Calculated properties

Zn4TlAs3 [Amm2, no. 38] by r2SCAN → volume 22.3 Å³/atom
γ-CuTi-type TiAg by PBEsol → bulk modulus 122 GPa